r²SCAN+rVV10 run on CuMnOF₂ (C2) finished: total magnetic moment per formula unit = 4.0 μB
r²SCAN run on Sc₃Zr₆C₈ (R3) finished: magnetic moment = 0.88 μB/formula unit
LAK run on LaBiO₃ (C2/m) finished: total magnetic moment = 0.00 μB per formula unit
r²SCAN+U run on RaCr2(P2O7)2 (P-1) finished: net moment m per formula unit = 0.00 Bohr magnetons